r2SCAN+rVV10 predicts that the francium lithium magnesium telluride FrLiMgTe2 (space group I-4m2, #119) has a cell volume V (10 atoms) of 339.1 Å³.

r2SCAN+U gives tetragonal LiMnO2 (space group I41/amd) a unit-cell volume (Z = 8) of 295.7 Å³.

r2SCAN+rVV10 predicts that AuAgSiSe3 (space group Cc, #9) has a cell volume (24 atoms) of 582.7 Å³ and a volume per atom of 24.28 Å³.

r2SCAN meta-GGA predicts that Cd6HgTe7 (space group R3m) has a volume of the conventional unit cell (hexagonal axes) of 1482 Å³ and a number of formula units Z of 3.